Simulation summary

r2SCAN+rVV10 run on BiTeI (Pnma) finished: volume of the unit cell (Z = 4) = 444.7 Å³
r2SCAN run on Ca2MgN2 (I4/mmm) finished: volume of the unit cell (Z = 2) = 169.3 Å³
r2SCAN run on Cd4S2SeTe (Amm2) finished: volume of the unit cell = 456.6 Å³, number of formula units Z = 2
SevenNet-0 (machine-learned potential) run on h-ScN (P63/mmc) finished: volume of the unit cell (4 atoms) = 53.81 Å³
PET-OMat-S+D3(BJ) (machine-learned potential) run on aluminate sodalite Cd₄Al₆O₁₂S finished: volume of the unit cell (Z = 2) = 701.4 Å³, volume per atom = 15.25 Å³
PET-OMat-S (machine-learned potential) run on MnCo₄ (I4/m) finished: volume of the unit cell (Z = 2) = 110.0 Å³
PBEsol run on Fe4IrAl5 (P4/mmm) finished: volume of the unit cell = 119.0 Å³, number of atoms in the cell = 10
r2SCAN+U run on NaCoTaO₄ (C2/m) finished: volume of the unit cell (Z = 4) = 333.5 Å³
HSE06 run on CsAlBiH (P3m1) finished: volume of the unit cell = 121.7 Å³, number of atoms in the cell = 4, volume per atom = 30.42 Å³
r2SCAN+U run on MnOF₂ (Cc) finished: volume of the unit cell = 167.5 Å³, number of formula units Z = 4
PBEsol run on Sr₂PdZn (R3m) finished: volume of the unit cell (hexagonal axes) = 385.7 Å³, number of atoms in the cell = 12
PBE+U run on LiNbO3-type NiPbO₃ finished: volume of the unit cell (hexagonal axes) = 369.0 Å³, number of formula units Z = 6
r2SCAN run on bcc W finished: volume of the unit cell (2 atoms) = 31.93 Å³
revPBE run on B2 TiOs (Pm-3m) finished: volume of the unit cell = 29.98 Å³, number of formula units Z = 1, volume per atom = 14.99 Å³
r2SCANh run on Ca₂(SeO₃)(SeO₄) (P-1) finished: volume of the unit cell (22 atoms) = 310.0 Å³, volume per atom = 14.09 Å³
r2SCAN run on Ca₂Hf₇O₁₆ (R-3) finished: volume of the unit cell (hexagonal axes, 75 atoms) = 913.5 Å³
PET-OMAD-S (machine-learned potential) run on LaTaO₄ (P2/c) finished: volume of the unit cell (Z = 2) = 169.5 Å³
MACE-MPA-0 (machine-learned potential) run on TaRuCu2Pt2 (Imm2) finished: volume of the unit cell (Z = 2) = 174.4 Å³, volume per atom = 14.53 Å³
r2SCAN run on Gd₂O₂Te (I4/mmm) finished: volume of the unit cell (Z = 2) = 198.2 Å³
TPSS run on MgRbCl₃ (Pm-3m) finished: volume of the unit cell (5 atoms) = 128.3 Å³
r2SCANh run on CaSrMgMoO6 (F-43m) finished: volume of the unit cell = 477.7 Å³, number of atoms in the cell = 40
r2SCAN+U run on Pb2BiFeO6 (C2/m) finished: volume of the unit cell = 270.4 Å³, number of atoms in the cell = 20
r2SCAN run on Ti₅NbC₄ (C2/m) finished: volume of the unit cell (Z = 2) = 246.2 Å³, volume per atom = 12.31 Å³
r2SCAN run on ThCmO2(BO3) (Cm) finished: volume of the unit cell = 211.8 Å³, number of atoms in the cell = 16
PBEsol run on ZrPt₇ (Fm-3m) finished: volume of the unit cell = 496.6 Å³, number of atoms in the cell = 32
PBEsol run on La₃Al₁₅Ge₅O₃₇ (Cc) (remark: doubtful: the cell isn't fully relaxed) finished: volume of the unit cell = 2465 Å³, number of formula units Z = 4, volume per atom = 10.27 Å³
PBEsol run on Li₂IrSb (F-43m) finished: volume of the unit cell = 237.2 Å³, number of formula units Z = 4, volume per atom = 14.83 Å³
revPBE run on hexagonal WSi₂ finished: volume of the unit cell (9 atoms) = 123.1 Å³, volume per atom = 13.68 Å³
GFN1-xTB (tight binding) run on Sn₃PbGe₄Si₄ (Cm) finished: volume of the unit cell (24 atoms) = 636.7 Å³, volume per atom = 26.53 Å³
MACE-MPA-0 (machine-learned potential) run on PdNiGeSi (Pmm2) finished: volume of the unit cell = 55.00 Å³, number of formula units Z = 1, volume per atom = 13.75 Å³
r2SCAN run on KBaBi₂O₆ (Fm-3m) finished: volume of the unit cell (40 atoms) = 623.2 Å³, volume per atom = 15.58 Å³
OFR2 run on L12 Ni₃Ga finished: volume of the unit cell = 43.81 Å³, number of formula units Z = 1, volume per atom = 10.95 Å³